{"compound": "CsRb2AgF4 (cesium rubidium silver fluoride)", "space_group": "Imm2, No. 44", "method": "r²SCAN", "highest zone-centre vibration of the computed cell [cm⁻¹]": 324.4}
{"compound": "GeCSi6", "space_group": "Pm, No. 6", "method": "PET-OMat-S (machine-learned potential)", "highest zone-centre vibration of the computed cell [cm⁻¹]": 674.5, "energy of mixing from GeSi3 and CSi3 in the P2/m structure [meV/atom]": 17.95}